First-principles data

[PBEsol] Ga₄Pt (Ccce): volume of the unit cell = 354.0 Å³, number of atoms in the cell = 20
[r2SCAN+U+rVV10] MoFeI₄Cl (C2/m): unit-cell volume = 927.6 Å³, number of atoms in the cell = 28, volume per atom = 33.13 Å³
[PBEsol] TiGa₂Al₂O₈ (C2/m): conventional cell volume (26 atoms) = 280.8 Å³, volume per atom = 10.80 Å³
[r2SCAN+rVV10] Re₂TaTe₃ (Pm): volume of the unit cell = 328.6 Å³, number of formula units Z = 2, volume per atom = 27.38 Å³